First-principles data

1. monoclinic Ca3NiAu (C2/m, no. 12): r2SCAN imaginary part of the interband dielectric function at 0.5 eV 73, imaginary part of the interband dielectric function at 0.75 eV 46, imaginary part of the interband dielectric function at 1 eV 33, imaginary part of the interband dielectric function at 1.25 eV 22, imaginary part of the interband dielectric function at 1.5 eV 16, imaginary part of the interband dielectric function at 2 eV 8.9
2. monoclinic Ag3AlGa2O6 (C2/m, no. 12): r2SCAN highest zone-center phonon frequency of the computed cell 683.9 cm^-1, formation energy referenced to the R-3m phases of AgAlO2 and AgGaO2 4.029 meV per atom
3. rhombohedral Nb2Mo3 (R-3m, no. 166), under an applied pressure of 6 GPa: HSE06 volume per atom 15.9 Å³ per atom
4. ScNiSi on In2AsP(001): r²SCAN with HSE06 band edges (remark: this method failed its lab check) ΦBn -0.33 eV, ΦBp 1.08 eV
5. rhombohedral CaSnO3 (R3c, no. 161): LDA computed lowest direct band-gap energy E_dir 2.475 eV
6. rhombohedral Fe2CuAl2 (R-3m, no. 166): r2SCAN shear modulus 60.9 GPa, Young's modulus E 160 GPa, Poisson coefficient 0.31, density 6.08 g cm⁻³, incompressibility K 144 GPa, elastic anisotropy (universal index) 5.8
7. tetragonal La2CoLiC (P4/mmm, no. 123): PBEsol density of states N(E) averaged over approximately EF ± 0.2 eV 0.584 states/eV per atom, Hill shear modulus 39.74 GPa, Hill-averaged Young's modulus 102.3 GPa, second-order elastic constant C11 161.4 GPa, second-order elastic constant C12 26.70 GPa, second-order elastic constant C13 25.10 GPa
8. hexagonal BaTiGe3O9 (P-6c2, no. 188): r2SCAN computed energy band gap 3.71 eV
9. orthorhombic Mn2Pd6Au (Fmmm, no. 69): r2SCAN ⟨V_Bader⟩(Mn) 10.9 Å3, ⟨V_Bader⟩(Pd) 16.1 Å3, ⟨V_Bader⟩(Au) 17.8 Å3
10. (100)-oriented tetragonal Mg2AgAlSe4 surface (I-42m, no. 121), 5.9 Å thick: MACE-MPA-0 (machine-learned potential) surface energy σ 0.66 J m-2
11. trigonal TbTmAg2O4 (P-3m1, no. 164): r2SCAN enthalpy of formation -2.52 eV per atom
12. cubic Ag4SCl2 (Fd-3m, no. 227): HSE06 computed energy band gap 1.83 eV
13. a-O66.67Ge33.33, Ru_Ge defect, arithmetic mean over sites: r2SCAN (remark: the same calculation in HSE06 failed its lab check; a learned potential made the glass) charge-state transition level (+1/+2) referenced to the VBM 0.31 eV, charge-state transition level (0/+1) referenced to the VBM 1.65 eV, charge-state transition level (−1/0) referenced to the VBM 3.23 eV, charge-state transition level (−2/−1) referenced to the VBM 4.52 eV
14. CaLa3Mn4O10 (Pc): r²SCAN+U E above hull 35 meV per atom, density 5.53 g cm⁻³
15. monoclinic Am3TaO6 (P2_1/c, no. 14): r2SCAN average electron effective mass 13.00 m0
16. monoclinic Ca4Au5Zn3 (Pm, no. 6): r2SCAN shear modulus 19.3 GPa, Young's modulus E 53.0 GPa, Poisson coefficient 0.37, density 8.66 g cm⁻³, incompressibility K 67.2 GPa, elastic anisotropy (universal index) 0.72
17. (001)-oriented MoPt2-type VPt2 surface (Immm, no. 71), Pt termination above V: r2SCAN electron work function 5.10 eV
18. orthorhombic La4C2Br5 (Immm, no. 71): r²SCAN+rVV10 mean Bader effective charge QB of La 1.66 e, mean Bader effective charge QB of C -1.40 e, mean Bader effective charge QB of Br -0.77 e
19. tetragonal FrMg4Bi2Sb (P4/mmm, no. 123): r²SCAN+rVV10 E above hull 0.0 meV per atom, density 5.43 g cm⁻³, formation energy with SOC -0.520 eV per atom
20. monoclinic TeSe5 (C2, no. 5): r²SCAN+rVV10 stiffness matrix element C11 23.1 GPa, stiffness matrix element C12 9.5 GPa, stiffness matrix element C13 22.7 GPa, stiffness matrix element C22 25.3 GPa, stiffness matrix element C23 21.5 GPa, stiffness matrix element C33 84.3 GPa
21. tetragonal ScPd5Ag2 (I4/mmm, no. 139): r2SCAN ⟨V_Bader⟩(Sc) 9.8 Å3, ⟨V_Bader⟩(Pd) 17.1 Å3, ⟨V_Bader⟩(Ag) 15.8 Å3
22. K2HgBr2F2 (I4/mmm): r²SCAN+rVV10 E above hull 4 meV per atom, E_coh per atom 2.97 eV per atom, density 4.65 g cm⁻³, formation energy with SOC -1.917 eV per atom
23. Ni5Pt6Ga (Immm): r2SCAN absolute value of the spin moment μS at the Pt site (SOC included) 0.29 μB, total spin mag. moment incl. SO coupling 6.13 μB per formula unit
24. 8H-ZnS, F_S defect, Wyckoff site 2b, x = 1/3, y = 2/3, z = 0.84: r²SCAN with HSE06 band edges (remark: further charges may be stable) charge-state transition level (−1/+1) referenced to the VBM 2.55 eV, charge-state transition level (−1/+1) under the CBM 0.84 eV